Simulation summary

formula  symmetry  case  method  result
La3Cu3Ag  C2/m, monoclinic  -  DFT (r2SCAN)  energy above hull 41 meV/atom; cohesive energy 3.93 eV/atom; states at Fermi level 0.77 per eV per atom; unenhanced Sommerfeld coefficient 12.67 mJ/(mol K²); density 7.09 g/cm³
TaVB4  Immm, orthorhombic  -  DFT (r2SCAN)  energy above hull 42 meV/atom; cohesive energy 6.95 eV/atom; states at Fermi level 0.25 per eV per atom; unenhanced Sommerfeld coefficient 3.60 mJ/(mol K²); density 8.89 g/cm³; formation energy with spin-orbit coupling -0.718 eV/atom
CuPd4Se8  F-43m, cubic  -  DFT (r2SCAN)  energy above hull 18 meV/atom; cohesive energy 3.42 eV/atom; states at Fermi level 0.39 per eV per atom; unenhanced Sommerfeld coefficient 12.0 mJ/(mol K²); density 6.59 g/cm³
ZrZnGe  P4/nmm, tetragonal  -  DFT (r2SCAN)  energy above hull 56 meV/atom; cohesive energy 4.23 eV/atom; states at Fermi level 0.32 per eV per atom; unenhanced Sommerfeld coefficient 2.25 mJ/(mol K²); density 7.39 g/cm³
Cr2Ir2CoNi  P-1, triclinic  superlattice period 2 + 2  PBEsol+DMFT  electronic heat capacity coefficient γ 15.624 mJ/(mol K²)
GeIr2O7  P42/mnm, tetragonal  -  PET-OMat, harmonic, on a structure that the potential relaxed and DFT didn't  ratio of the lowest phonon gap's upper edge to its lower (1 if there is no gap) by a learned potential 1.16; zero-point energy by a learned potential 74.0 meV per atom; vibrational entropy at 298 K by a learned potential 169 J/(mol K)
InNbO3  R-3, rhombohedral  -  r2SCAN+rVV10  vibrational entropy (50 K) 20.0 J/(mol K); vibrational entropy (100 K) 47.5 J/(mol K); vibrational entropy (200 K) 93.5 J/(mol K); vibrational entropy (298 K) 130.0 J/(mol K); vibrational entropy (600 K) 206.0 J/(mol K); vibrational entropy (1000 K) 267.5 J/(mol K)
Sc2Ru3Ir  R-3m  -  PBEsol+DMFT  electronic heat capacity coefficient γ 14.550 mJ/(mol K²)
LaIr2Zn2  P4/mmm, tetragonal  -  DFT (r2SCAN)  energy above hull 40 meV/atom; cohesive energy 4.80 eV/atom; states at Fermi level 0.46 per eV per atom; unenhanced Sommerfeld coefficient 5.45 mJ/(mol K²); density 11.48 g/cm³; formation energy with spin-orbit coupling -0.565 eV/atom
LaFeGe3  I4mm  -  DFT (r2SCAN)  isochoric heat capacity (50 K) 41.5 J/(mol K); isochoric heat capacity (100 K) 84.5 J/(mol K); isochoric heat capacity (200 K) 111.0 J/(mol K); isochoric heat capacity (298 K) 118.0 J/(mol K); isochoric heat capacity (600 K) 123.0 J/(mol K); isochoric heat capacity (1000 K) 124.0 J/(mol K)
Cu3ZnCr8Se16  R3m, rhombohedral  -  DFT (r2SCAN)  vibrational entropy (50 K) 81 J/(mol K); vibrational entropy (100 K) 294 J/(mol K); vibrational entropy (200 K) 661 J/(mol K); vibrational entropy (298 K) 916 J/(mol K); vibrational entropy (600 K) 1386 J/(mol K); vibrational entropy (1000 K) 1739 J/(mol K)
Hf3TaN  Pm-3m, cubic  -  DFT (PBEsol)  lowest optical phonon at the zone centre (negative if imaginary) 121.5 cm⁻¹; mean linear thermal expansion coefficient at 300 K 5.577 10⁻⁶/K; mean Grüneisen parameter at 300 K 1.393; heat capacity at constant pressure at 300 K 113.40 J/(mol K); entropy at 298.15 K 169.40 J/(mol K)
La2FeCoSi2  P-4m2, tetragonal  -  DFT (r2SCAN)  energy above hull 59 meV/atom; cohesive energy 4.98 eV/atom; states at Fermi level 0.46 per eV per atom; unenhanced Sommerfeld coefficient 6.42 mJ/(mol K²); density 6.15 g/cm³
Ti6VRu5  Immm, orthorhombic  -  DFT (r2SCAN)  energy above hull 0.0 meV/atom; cohesive energy 6.07 eV/atom; states at Fermi level 0.40 per eV per atom; unenhanced Sommerfeld coefficient 11.3 mJ/(mol K²); density 7.99 g/cm³
ZrAl2Ge  I4/mmm, tetragonal  -  PET-OMAD-S (machine-learned potential)  entropy at 298.15 K 114.12 J/(mol K)
La3Rh2Al4  C2/m  -  DFT (r2SCAN)  energy above hull 79 meV/atom; cohesive energy 4.80 eV/atom; states at Fermi level 0.67 per eV per atom; unenhanced Sommerfeld coefficient 14.22 mJ/(mol K²); density 5.89 g/cm³